Within GGA-PBEsol, Rb4AuI2Cl (Cmmm, orthorhombic) is found to have a cell volume V of 703.0 Å³ and a number of atoms in the cell of 16.